## orthorhombic ordered W0.75Mo0.25O3 in No. 25
r²SCAN results
cell volume: 223.8 Å³
number of atoms in the cell: 16